Computed values

* BaS3 (space group P-421m), P on S's site, site 2c at 0 0.5 0.21: HSE06 trap level Et − Ev (1+/0) 0.56 eV, trap depth Ec − Et (1+/0) 1.91 eV, trap level Et − Ev (0/1-) 0.97 eV, trap depth Ec − Et (0/1-) 1.50 eV
* triclinic Hf3Lu4O12 (space group No. 2), O monovacancy (V_{O}), site multiplicity 2, Wyckoff letter i, coordinates 0.17, 0.43, 0.57: HSE06 trap level Et − Ev (2+/1+) 3.89 eV, trap depth Ec − Et (2+/1+) 2.31 eV, trap level Et − Ev (1+/0) 4.17 eV, trap depth Ec − Et (1+/0) 2.03 eV
* tetragonal AlPd2Hf2Sb (space group No. 122), C-for-Sb substitution (C_{Sb}): r2SCAN with HSE06 band edges trap level Et − Ev (0/1-) 0.05 eV, trap depth Ec − Et (0/1-) 0.64 eV
* monoclinic CaP2O6 (space group No. 9), Na-for-Ca substitution (Na_{Ca}), 4a (0, 0.05, 0): HSE06 (remark: further charges may be stable) trap level Et − Ev (0/1-) 0.85 eV, trap depth Ec − Et (0/1-) 6.84 eV
* monoclinic ZrO2 (space group P21/c), C on O's site next to Cl on O's site: r²SCAN (remark: a level of C_O–Cl_O may be missing) trap level Et − Ev (4+/3+) 1.89 eV, trap level Et − Ev (3+/1-) 2.11 eV, trap level Et − Ev (1-/2-) 4.24 eV
* orthorhombic Mg4Se3S (space group No. 31), F-for-Se substitution (F_{Se}), site 4b, x/a = 0.25, y/b = 0.33, z/c = 0.12: r2SCAN+rVV10 with HSE06 band edges trap level Et − Ev (1+/0) 2.99 eV, trap depth Ec − Et (1+/0) 0.87 eV, trap level Et − Ev (0/1-) 3.37 eV, trap depth Ec − Et (0/1-) 0.49 eV
* monoclinic HfO2 (space group P21/c), Ba on Hf's site next to Sn on Hf's site: r²SCAN (remark: the host may rearrange around Ba_Hf–Sn_Hf(0)) trap level Et − Ev (0/1-) 0.75 eV
* cubic BaF2 (space group No. 225), S-for-F substitution (S_{F}): r2SCAN with HSE06 band edges (remark: further charges may be stable) trap level Et − Ev (3+/2+) 2.32 eV, trap depth Ec − Et (3+/2+) 6.45 eV, trap level Et − Ev (2+/1+) 2.86 eV, trap depth Ec − Et (2+/1+) 5.90 eV, trap level Et − Ev (1+/0) 3.51 eV, trap depth Ec − Et (1+/0) 5.25 eV
* monoclinic Ga4SiO8 (space group No. 12), Mg-for-Ga substitution (Mg_{Ga}), site multiplicity 4, Wyckoff letter i, coordinates 0.24, 0, 0.64: r2SCAN with HSE06 band edges (remark: further charges may be stable) trap level Et − Ev (0/1-) 1.31 eV, trap depth Ec − Et (0/1-) 3.29 eV
* CuBeGaSe3 (space group Cm), F on Se's site, site 2a at 0.49 0 0.73: r2SCAN with HSE06 band edges (remark: further charges may be stable) trap level Et − Ev (1+/1-) 0.72 eV, trap depth Ec − Et (1+/1-) 1.07 eV
* monoclinic ZnGaInO4 (space group No. 10), Zn–Sn complex (Zn_{Ga}–Sn_{Ga}), compositionally ordered alloy: HSE06 trap level Et − Ev (1+/0) 0.18 eV, trap depth Ec − Et (1+/0) 2.81 eV
* tetragonal NbRbO3 (space group No. 99), interstitial H (H_{i}): DD-RSH-CAM (remark: further charges may be stable) trap level Et − Ev (1+/1-) 4.36 eV, trap depth Ec − Et (1+/1-) 0.25 eV
* cubic LiSr2CN2Br3 (space group No. 227), Li antisite on the Sr site (Li_{Sr}): DD-RSH-CAM (remark: further charges may be stable) trap level Et − Ev (0/1-) 1.49 eV, trap depth Ec − Et (0/1-) 5.22 eV
* cubic CoSrKH6 (space group No. 216), La-for-Sr substitution (La_{Sr}): HSE06 (remark: further charges may be stable) trap level Et − Ev (1+/0) 3.94 eV, trap depth Ec − Et (1+/0) 0.44 eV
* orthorhombic RhLaO3 (space group No. 62), Mg-for-La substitution (Mg_{La}): r2SCAN with HSE06 band edges trap level Et − Ev (0/1-) 0.06 eV, trap depth Ec − Et (0/1-) 2.08 eV
* tetragonal CdBeSi2P4 (space group No. 82), Cr-for-Cd substitution (Cr_{Cd}): HSE06 trap level Et − Ev (1+/0) 0.46 eV, trap depth Ec − Et (1+/0) 1.60 eV, trap level Et − Ev (0/1-) 1.41 eV, trap depth Ec − Et (0/1-) 0.65 eV
* hexagonal GaS (space group No. 187), N-for-S substitution (N_{S}), crystallographic position 2i, (x, y, z) = (2/3, 1/3, 0.15): HSE06 trap level Et − Ev (0/1-) 0.59 eV, trap depth Ec − Et (0/1-) 1.81 eV
* diamond cubic Si (space group Fd-3m), As on Si's site next to P on Si's site: HSE06 trap level Et − Ev (2+/1+) 0.48 eV, trap depth Ec − Et (2+/1+) 0.67 eV, trap level Et − Ev (1+/0) 0.73 eV, trap depth Ec − Et (1+/0) 0.41 eV
* cubic ZnSe, N–Li complex (N_{Se}–Li_{Zn}): r²SCAN (remark: the host may rearrange around Li_Zn–N_Se(+1)) trap level Et − Ev (1+/1-) -0.28 eV
* orthorhombic Y2S3 (space group No. 62), F-for-S substitution (F_{S}), multiplicity 4, Wyckoff letter c, fractional position 0.27, 0.25, 0.19: HSE06 trap level Et − Ev (1+/0) 1.43 eV, trap depth Ec − Et (1+/0) 0.02 eV
* chalcopyrite ZnSiAs2, Al-for-Si substitution (Al_{Si}): HSE06 trap level Et − Ev (0/1-) 0.03 eV, trap depth Ec − Et (0/1-) 1.74 eV
* monoclinic Mg2Te2O7 (space group No. 8), O monovacancy (V_{O}), site 4b, x/a = 0.39, y/b = 0.19, z/c = 0.68: r2SCAN with HSE06 band edges (remark: further charges may be stable; From another starting structure this defect rearranged the whole cell, so a lower form exists, its energies are upper limits, and its levels may be wrong) trap level Et − Ev (2+/0) 1.83 eV, trap depth Ec − Et (2+/0) 2.66 eV
* 4H-SiC (space group P63mc), Be on Si's site: r²SCAN trap level Et − Ev (0/1-) 0.15 eV, trap level Et − Ev (1-/2-) 0.82 eV; vs lab value: SiC (phase not stated): defect level above the valence band 0.43 eV (for Be, acceptor, first of two levels, thermal activation energy at low concentration), defect level above the valence band 0.6 eV (for Be, acceptor, second of two levels, simplified model analysis, Hall measurements)
* orthorhombic PbUO8Se2 (space group No. 26), vanadium-for-U substitution: DD-RSH-CAM trap level Et − Ev (0/1-) 1.63 eV, trap depth Ec − Et (0/1-) 3.75 eV
* monoclinic TaGaSrO5 (space group No. 15), La-for-Sr substitution (La_{Sr}): r2SCAN with HSE06 band edges (remark: further charges may be stable) trap level Et − Ev (1+/0) 4.80 eV, trap depth Ec − Et (1+/0) 0.42 eV
* rhombohedral AlZnAsSe (space group No. 160), As monovacancy (V_{As}): DD-RSH-CAM (remark: further charges may be stable) trap level Et − Ev (3+/1+) 0.84 eV, trap depth Ec − Et (3+/1+) 2.00 eV, trap level Et − Ev (1+/1-) 1.46 eV, trap depth Ec − Et (1+/1-) 1.38 eV, trap level Et − Ev (1-/3-) 2.67 eV, trap depth Ec − Et (1-/3-) 0.16 eV
* ferroelectric TaLiO3, Mo-for-Li substitution (Mo_{Li}): DD-RSH-CAM trap level Et − Ev (2+/1+) 5.26 eV, trap depth Ec − Et (2+/1+) 1.42 eV, trap level Et − Ev (1+/1-) 5.46 eV, trap depth Ec − Et (1+/1-) 1.22 eV
* orthorhombic BeSeO3·H2O (space group No. 19), O monovacancy (V_{O}), 4a (0.23, 0.42, 0.14): DD-RSH-CAM (remark: further charges may be stable) trap level Et − Ev (2+/0) 4.01 eV, trap depth Ec − Et (2+/0) 4.89 eV
* orthorhombic Th2O9P2 (space group No. 64), F-for-O substitution (F_{O}), 4a (0, 0, 0): DD-RSH-CAM trap level Et − Ev (1+/0) 7.77 eV, trap depth Ec − Et (1+/0) 1.50 eV
* calcite-type InBO3 (space group No. 167), Be-for-B substitution (Be_{B}): HSE06 (remark: further charges may be stable) trap level Et − Ev (0/1-) 1.04 eV, trap depth Ec − Et (0/1-) 3.66 eV
* orthorhombic Ba4B2ON4 (space group No. 64), Be-for-B substitution (Be_{B}): r2SCAN with HSE06 band edges (remark: further charges may be stable) trap level Et − Ev (0/1-) 1.06 eV, trap depth Ec − Et (0/1-) 2.95 eV
* alpha-Ge3N4, S-for-N substitution (S_{N}), multiplicity 6, Wyckoff letter c, fractional position 0.0, 0.68, 0.04: r2SCAN with HSE06 band edges trap level Et − Ev (1+/1-) 3.10 eV